Computed values

| compound | symmetry | method | theoretical smallest direct gap [eV] | lab value |
|---|---|---|---|---|
| ZrCdAg2SSe3 | Amm2 | HSE06 | 1.950 | - |
| Sr3BPO3 | P6_3/mmc | r²SCAN+D4 | 2.686 | - |
| magnesium orthovanadate | R-3m | optB86b-vdW | 3.287 | Mg3V2O8 (Cmce): optical gap = 3.85 eV (fundamental absorption boundary, optical absorption) |
| indium tantalate | F-43m | rSCAN | 4.760 | - |